Calculated properties

Ti₂Ru₂Si [P-3m1] was studied in PET-MAD, harmonic, at constant volume, on a structure that the potential relaxed and DFT didn't, where its harmonic heat capacity at 298 K by a learned potential equals 111.5 J/(mol K). TiAu₄ [I4/m] was studied in PBEsol+DMFT, where its electronic heat capacity coefficient γ equals 8.210 mJ/(mol K²).